Computed values

At the r2SCAN + SOC level, p-type carriers in SrV2O2F8 in C2/m, #12 (remark: The holes are so heavy that they may hop rather than move in bands, which the calculation assumes) shows a thermoelectric power at 900 K and a carrier density of 1e+18 cm⁻³ of 883 uV/K, a thermoelectric power at 900 K and a carrier density of 1e+19 cm⁻³ of 685 uV/K, a thermoelectric power at 900 K and a carrier density of 1e+20 cm⁻³ of 486 uV/K and a thermoelectric power at 900 K and a carrier density of 1e+21 cm⁻³ of 287 uV/K.

According to HSE06 + SOC, electrons in AgGaOS in P21/c has a thermoelectric power at 900 K and a carrier density of 1e+18 cm⁻³ of -492 uV/K, a thermoelectric power at 900 K and a carrier density of 1e+19 cm⁻³ of -297 uV/K and a thermoelectric power at 900 K and a carrier density of 1e+20 cm⁻³ of -131 uV/K.